{"compound": "Hg(SeCN)2", "space_group": "P2_1/c, No. 14", "method": "r²SCAN+D4", "density [g/cm³]": 4.54, "energy above competing phases [meV/atom]": 459}
{"compound": "hafnium selenide (HfSe2)", "system": "isolated sheet, bilayer, one layer rotated by 180°, Se at the hollow site", "method": "PBE+D3(BJ)", "binding energy of the two layers [J/m²]": 0.431}
{"compound": "calcium lead titanium oxide (CaPbTi2O6)", "space_group": "Pmn2_1, No. 31", "method": "HSE", "calculated least direct gap [eV]": 2.92, "calculated band gap with spin-orbit coupling [eV]": 2.85}
{"compound": "RhCuAl2 intermetallic", "space_group": "P3m1, No. 156", "method": "GGA-PBEsol", "bulk modulus [GPa]": 136}
{"compound": "Al5InSe4S2", "system": "isolated sheet", "method": "HSE06@PBE", "calculated band gap [eV]": 2.71}
{"compound": "titanium cadmium carbide (Ti3CdC)", "space_group": "Pm-3m, No. 221", "method": "PET-OMat-S (machine-learned potential)", "bulk modulus [GPa]": 141}
{"compound": "potassium niobium oxide (KNbO3)", "space_group": "Ima2, No. 46", "method": "r²SCAN", "net magnetic moment [μB per atom]": 0.00}
{"compound": "cobalt gallium germanide (Co6Ga5Ge2)", "space_group": "R-3m, No. 166", "method": "r²SCAN", "shear modulus [GPa]": 79, "Young's modulus [GPa]": 206}